First-principles data

Q: What does B3PW91 give for C2H12B2N2 (space group P21/c, No. 14)?
A: The calculated energy band gap is 8.04 eV.